DFT results

Zr0.75Ni0.25 metallic glass; r2SCAN meta-GGA (remark: a learned potential made the glass); Kubo–Greenwood electrical resistivity at 300 K 157 μΩ·cm
amorphous Ti57Cu33B10; r2SCAN meta-GGA (remark: a learned potential made the glass); Kubo–Greenwood electrical resistivity at 300 K 195 μΩ·cm